Calculated properties

We ran r2SCAN on BS$_2$Zr$_3$ (space group C2/m) and found that its elastic stiffness constant C$_{46}$ is 31.6 GPa.